- KCeCr2O8 in P-3m1: r²SCAN+U distance to the next valence band of its spin 2.77 eV, distance to the valence top of the other spin 2.79 eV
- Ca2MnN2 in C2/m: DFT (r2SCAN) distance to the next valence band of its spin 0.00 eV
- BaCoNb2O8 in #2: r²SCAN+U distance to the next valence band of its spin 0.00 eV
- Li4CoIrO6 in C2: r²SCAN+U distance to the next valence band of its spin 0.28 eV
- CaInPuBr6 in #163: r²SCAN+rVV10 distance to the next valence band of its spin 0.00 eV, distance to the valence top of the other spin 0.29 eV
- MnSc2TiO6 in R3: r²SCAN+U distance to the next valence band of its spin 0.00 eV
- RaMn(AsO4)2 in #12: r²SCAN+U distance to the next valence band of its spin 0.10 eV
- Li2CoSn3O8 in #166: r²SCAN+U distance to the next valence band of its spin 0.00 eV
- Ra2GdBiO6 in #148: DFT (r2SCAN) distance to the next valence band of its spin 0.06 eV
- NaCu2AmF8 in #97: DFT (r2SCAN) distance to the next valence band of its spin 0.00 eV, distance to the valence top of the other spin 1.67 eV
- CeHTe in #187: DFT (r2SCAN) distance to the next valence band of its spin 0.00 eV
- CaMnO3 in #74: r²SCAN+U distance to the next valence band of its spin 0.11 eV